First-principles data

W3Gd2O12 in Pbcn by r²SCAN (remark: the magnetic order is undecided) => total magnetic moment per formula unit 0.00 μB
TlCsI3 in R-3 by r²SCAN+rVV10 => total magnetic moment per formula unit 0.00 μB
Co6Fe11Th2 in R-3m by r²SCAN => total magnetic moment per formula unit 37.80 μB
Ni3Pd in P6_3/mmc by r²SCAN => total magnetic moment per formula unit 2.50 μB
scheelite SrWO4 in I41/a by r²SCANh => total magnetic moment per formula unit 0.00 μB
Co9FeMn2 in P4/mmm by GGA-PBEsol (remark: another spin order may be lower) => total magnetic moment per formula unit 19.55 μB
AgCu5Ge5BO18 in P1 by r²SCAN+U => total magnetic moment per formula unit 0.00 μB
LiB in P6/mmm by r²SCAN => total magnetic moment per formula unit 0.00 μB
ZrTiCrN3 in Imm2 by GGA-PBEsol (remark: another spin order may be lower) => total magnetic moment per formula unit 2.14 μB
Sn6Co4Nd in I-42m by r²SCAN+rVV10 (remark: 4f moments left out) => total magnetic moment per formula unit 2.0 μB
MnHF in Pmn2_1 by r²SCAN => total magnetic moment per formula unit 0.00 μB
Sr3PtBi2 in Pnma by r²SCAN+rVV10 => total magnetic moment per formula unit 0.00 μB
V4NaO8 in Cm by HSE => total magnetic moment per formula unit 5.00 μB
ZrPdH3 in Cmcm by r²SCAN => total magnetic moment per formula unit 0.00 μB
Mo12Mg7Rb2O32 in R-3m by r²SCAN => total magnetic moment per formula unit 0.67 μB
V2GaO6 in Cm by r²SCAN+U (remark: the magnetic order is undecided) => total magnetic moment per formula unit 1.00 μB
MgTbNi in Cmcm by r²SCAN (remark: other calculations of this phase find no net moment) => total magnetic moment per formula unit 6.38 μB
Sc8Sb2TeSeI8 in P2/m by r²SCAN => total magnetic moment per formula unit 0.00 μB
MgFe2O4 in Cmcm by vdW-DF-C09 => total magnetic moment per formula unit 0.00 μB
Ni5RhIn3Ge3 in Pmm2 by r²SCAN (remark: the magnetic order is undecided) => total magnetic moment per formula unit 0.73 μB
W2LiO4I2Br3 in P-1 by r²SCAN+rVV10 => total magnetic moment per formula unit 0.00 μB
Pb2ReO4F3 in Pmn21 by r²SCAN+rVV10 => total magnetic moment per formula unit 0.00 μB
beta-Cu2As2O7 by DFT-LDA => total magnetic moment per formula unit 0.00 μB
α-Na2S2 by r²SCAN => total magnetic moment per formula unit 0.00 μB
CrCo5Ca24O36 in P-3 by r²SCAN+U (remark: the magnetic order is undecided) => total magnetic moment per formula unit 3.00 μB
NaSb in P21/c by HSE => total magnetic moment per formula unit 0.00 μB
ReSrO4 in Cmcm by r²SCAN (remark: the magnetic order is undecided) => total magnetic moment per formula unit 0.20 μB
AlPmO3 in R-3c by r²SCAN (remark: 4f moments left out) => total magnetic moment per formula unit 0.00 μB
AlMn5Pt6 in C2/m by HSEsol (remark: not the ground state) => total magnetic moment per formula unit 22.63 μB
PtRh5Co2 in I4/mmm by r²SCAN (remark: another spin order may be lower) => total magnetic moment per formula unit 6.89 μB
AgAuBe2 in P21 by r²SCAN => total magnetic moment per formula unit 0.00 μB
Pt2SeCl2 in I-4m2 by r²SCAN => total magnetic moment per formula unit 0.00 μB